Simulation summary

| crystal | method | remark | result | measured |
|---|---|---|---|---|
| Pt(001) on MgO(001) (rock salt structure) | r2SCAN+rVV10 | this method failed a lab check: a work of adhesion's change between two substrates | work of separation 1.08 J/m²; work of adhesion (at most twice the metal's surface energy) 1.08 J/m²; contact angle 125 degrees | Pt on MgO: work of adhesion 1.51 J/m² ((100) face, solid metal particles, ultrahigh vacuum, GISAXS particle shape) |
| I222 Ag2BaSnSe4(001) on P43212 ZnP2(001) | r2SCAN+rVV10 | - | work of separation 0.75 J/m²; shortest distance across 2.44 Å; interface dipole -0.07 eV | - |
| ZrRh3(111) (Pm-3m)/NbSe2(0001) (P63/mmc) | r2SCAN+rVV10 | - | work of separation 2.14 J/m²; shortest distance across 2.47 Å; contact potential -1.13 eV | - |
| C(100) (Fd-3m)/GaAs(100) (F-43m) | r2SCAN+rVV10 | - | work of separation 2.93 J/m²; shortest distance across 2.01 Å | - |
| Bi4Se3(0001) (R-3m)/SiSe2(100) (Ibam) | r2SCAN+rVV10 | this method failed a lab check: work of separation | work of separation 0.157 J/m² | - |
| CaSe(100) (Fm-3m)/Xe(100) (Fm-3m) | r2SCAN+rVV10 | - | work of separation 0.204 J/m²; shortest distance across 3.47 Å; interface dipole 0.580 eV | - |
| Pt(111) (Fm-3m)/AlN(11-20) (P63mc) | r2SCAN+rVV10 | this method failed a lab check: work of separation | work of separation 2.93 J/m² | - |
| TiSe3 (2L) | r2SCAN+rVV10 | this method failed a lab check: work of separation | work of separation 0.350 J/m² | - |
| Pt3Te4(0001) (R-3m)/ThN(111) (Fm-3m) | r2SCAN+rVV10 | - | work of separation 2.20 J/m²; shortest distance across 2.98 Å; contact potential 1.14 eV | - |
| SrSnO3(010) (Pnma)/Ca3WO6(001) (P21/c) | r2SCAN+rVV10 | - | work of separation 3.15 J/m²; shortest distance across 1.98 Å; interface dipole 1.15 eV | - |
| Li(100) (Im-3m)/Mo3Si(100) (Pm-3n), coincidence cell 3 | r2SCAN+rVV10 | - | work of separation 2.32 J/m²; shortest distance across 2.48 Å; contact potential -1.04 eV | - |
| C(0001) (P63/mmc)/Y2SiO5(20-1) (C2/c) | r2SCAN+rVV10 | this method failed a lab check: work of separation | work of separation 0.345 J/m² | - |
| Cr(110) on B-ended Mo2B(001) (CuAl2 structure) | r2SCAN+rVV10 | this method failed its lab check | work of separation 5.02 J/m²; work of adhesion (at most twice the metal's surface energy) 5.02 J/m² | - |
| P213 RuSi(100) on P-3m1 SnSe2(0001) | r2SCAN+rVV10 | - | work of separation 1.34 J/m²; shortest distance across 2.34 Å; interface dipole -0.74 eV | - |
| Ba2ZnO3(010) (C2/c)/InGaAs2(100) (P-4m2) [zincblende (110)] | r2SCAN+rVV10 | - | work of separation 0.56 J/m²; shortest distance across 2.08 Å; interface dipole -2.13 eV | - |
| Fm-3m LaMg3(111) on P-3m1 Pd3P2S8(0001) | r2SCAN+rVV10 | this method failed a lab check: work of separation | work of separation 0.43 J/m² | - |
| Ba2ZnN2(110) (I4/mmm)/CuScS2(11-20) (P3m1) | r2SCAN+rVV10 | - | work of separation 1.36 J/m²; shortest distance across 2.02 Å; interface dipole -2.04 eV | - |
| BaMg2As2(10-11) (P-3m1)/Gd3GaO6(110) (Cmc21) | r2SCAN+rVV10 | - | work of separation 0.96 J/m²; shortest distance across 1.99 Å; interface dipole 0.84 eV | - |
| R-3m Bi2Te2Se(0001) on P63/mmc WSe2(0001) | r2SCAN+rVV10 | - | work of separation 0.263 J/m²; shortest distance across 3.60 Å; interface dipole -0.00310 eV | - |
| Ga2O3(0001) (R-3c)/In2Ge2O7(010) (C2/m) | r2SCAN+rVV10 | - | work of separation 1.97 J/m²; shortest distance across 1.85 Å; interface dipole -0.21 eV | - |
| Nb5Ge3(211) (I4/mcm)/Cu(100) (Fm-3m), coincidence cell 2 | r2SCAN+rVV10 | - | work of separation 3.28 J/m²; shortest distance across 2.35 Å; contact potential -0.265 eV | - |
| TiO(001) (C2/m)/BeSe(110) (F-43m) | r2SCAN+rVV10 | this method failed a lab check: work of separation | work of separation 1.19 J/m² | - |
| Fm-3m LiCl(100) on Pm-3m Ca3BiN(100) | r2SCAN+rVV10 | - | work of separation 0.629 J/m²; shortest distance across 1.93 Å; interface dipole 0.574 eV | - |
| Ga(010) coating on corundum-type Al2O3(11−20) | r2SCAN+rVV10 | this method failed a lab check: a work of adhesion's change between two substrates | work of separation 0.96 J/m²; work of adhesion (at most twice the metal's surface energy) 0.96 J/m²; contact angle 106 degrees | Ga on Al2O3: work of adhesion 0.345 J/m² (liquid metal, at metal's melting point) |
| Pnma ZrPtGe(001) on P42/mnm ZnF2(110) | r2SCAN+rVV10 | this method failed a lab check: work of separation | work of separation 1.33 J/m² | - |
| Fm-3m GeTe(110) on Fd-3m La2Hf2O7(110) | r2SCAN+rVV10 | - | work of separation 0.526 J/m²; shortest distance across 1.83 Å; interface dipole 1.18 eV | - |
| P63/mmc Ru(0001) on P63/mmc Zr(0001) | r2SCAN+rVV10 | - | work of separation 5.24 J/m²; shortest distance across 2.51 Å; contact potential 0.578 eV | - |
| YP(100) (Fm-3m)/MnSe(100) (Fm-3m) | r2SCAN+rVV10 | this method failed a lab check: work of separation | work of separation 1.42 J/m² | - |
| AgInO2(01-12) (R-3m)/LaSF(001) (P4/nmm) | r2SCAN+rVV10 | - | work of separation 0.92 J/m²; shortest distance across 2.20 Å; interface dipole -0.07 eV | - |
| Ni3Si(111) (Pm-3m)/K(111) (Im-3m) | r2SCAN+rVV10 | - | work of separation 1.29 J/m²; shortest distance across 2.88 Å; contact potential 2.91 eV | - |
| Fd-3m La2Hf2O7(110) on F-43m ZnS(110) | r2SCAN+rVV10 | - | work of separation 0.781 J/m²; shortest distance across 1.97 Å; interface dipole -1.49 eV | - |
| Pm-3m MgPd(100) on I4/mcm Co2B(101) | r2SCAN+rVV10 | - | work of separation 3.79 J/m²; shortest distance across 2.07 Å; contact potential -0.248 eV | - |